With r²SCAN, we obtain for trigonal Lu5Zr2TiN8 (space group No. 164) a volume of the conventional unit cell (16 atoms) of 201.3 Å³.

Calculations on CdZn2Se3 (space group Cc) with Stillinger-Weber (force field) yield a volume of the conventional unit cell (Z = 4) of 583.3 Å³.

With r2SCAN+rVV10, we obtain for orthorhombic Ba2SrPd (space group No. 71) a volume of the conventional unit cell (8 atoms) of 379.4 Å³.

With r2SCAN+D3(BJ)-ATM, we obtain for tetragonal Zn5SSe4 (space group No. 82) a volume of the conventional unit cell of 436.0 Å³ and a number of formula units Z of 2.